Simulation summary

Al8NP7 [P-4m2]
functional: HSE12
calculated electronic band gap: 1.88 eV

Br5 Nb1 [P-1], on the r2SCAN+rVV10 structure
functional: G0W0 from r²SCAN
calculated electronic band gap: 3.00 eV
measured: Br5 Nb1 (phase not stated): band gap 2.0 eV

AgTaO3 [C2/m]
functional: mBJ
calculated electronic band gap: 2.83 eV

Be1 Os1 Pt1 Si1 [P2<sub>1</sub>]
functional: HSE06
calculated electronic band gap: 0.00 eV

Li2SrNpBr8 [P-1]
functional: HSE06
calculated electronic band gap: 2.86 eV

Cl8 Li2 Mg3 [C2/m]
functional: HSE06
calculated electronic band gap: 6.86 eV

Co3 Ge3 Ni1 Si1 [R3], -2.4% biaxial strain in the (10-10) plane
functional: HSE12s
calculated electronic band gap: 0.00 eV

Cl1 F2 I1 K2 [I4mm]
functional: HSE06
calculated electronic band gap: 2.70 eV

Na3 P1 Se4 [Pmn2<sub>1</sub>]
functional: r²SCAN+D3(BJ)
calculated electronic band gap: 2.36 eV

Ag5 In1 [R32]
functional: PBEsol
calculated electronic band gap: 0.00 eV

Ga3 Mg2 Si1 Y6 [I4mm]
functional: PBEsol
calculated electronic band gap: 0.00 eV

Ba1 Cl8 Na2 Np1 [P2/m]
functional: HSE06
calculated electronic band gap: 2.57 eV

Ac3 N5 S2 Ta2 [I4/mmm]
functional: HSE06
calculated electronic band gap: 1.11 eV

C<sub>2</sub>H<sub>6</sub>O<sub>6</sub> [P2<sub>1</sub>/c], at 3 GPa
functional: HSE06+D3
calculated electronic band gap: 5.49 eV

C1 O1 S1 [R3m], at 8 GPa
functional: LDA
calculated electronic band gap: 3.36 eV

Ac1 Ba2 Na1 Se4 [P2/m]
functional: HSE06
calculated electronic band gap: 2.28 eV